{"formula": "Zr3Ir2Au3", "sg": "P-62m", "xc": "r²SCAN", "optical dielectric constant (real part, 633 nm)": -0.31, "absorptive part ε2 of the complex permittivity for 633 nm light": 16}
{"formula": "K₅Pa₃Te₈", "sg": "R3̄m, rhombohedral", "xc": "r²SCAN+rVV10", "hull distance [meV/atom]": 33, "atomization energy per atom [eV/atom]": 4.04, "density ρ [g cm⁻³]": 5.31, "formation energy with SOC [eV/atom]": -1.205}
{"formula": "a-Fe–Co–Mo–B (52 at.% Fe, 23 at.% Co, 7 at.% Mo and 18 at.% B)", "xc": "r²SCAN", "remark": "a learned potential made the glass", "density ρ [g cm⁻³]": 7.869, "mean coordination": 12.245, "average bond length [Å]": 2.493, "per-atom formation energy [eV/atom]": 0.055}
{"formula": "MgRh₂RuO₆", "sg": "R3, rhombohedral", "xc": "r²SCAN", "in-plane (ab) electron effective mass [m_0]": 3.5, "me* along c [m_0]": 2.1}
{"formula": "La6PSe3S2", "sg": "C2/m", "xc": "r²SCAN+rVV10", "intensity reflection coefficient at 450 nm [%]": 19, "intensity reflection coefficient at 550 nm [%]": 11, "intensity reflection coefficient at 633 nm [%]": 24, "intensity reflection coefficient at 650 nm [%]": 33}
{"formula": "interface between V(110) and Zr-terminated Zr₂SnC(0001) (211 MAX type)", "xc": "r²SCAN+rVV10", "ideal work of separation [J m-2]": 4.29, "work of adhesion (limited to the metal's work of cohesion) [J m-2]": 4.29, "contact angle [deg]": 62.1, "interfacial separation [Å]": 2.60}
{"formula": "SrAl2SnO6", "sg": "R-3", "xc": "r²SCAN", "heat of formation [eV/atom]": -2.8}
{"formula": "Na2PdH4", "sg": "I4/mmm", "xc": "r²SCAN + SOC", "VB spin splitting [meV]": 0.00, "linear-in-k valence-band spin-splitting parameter [eV Å]": 0.00, "spin-splitting energy ΔE (CB) [meV]": 0.00, "conduction-band spin-splitting coefficient α [eV Å]": 0.00}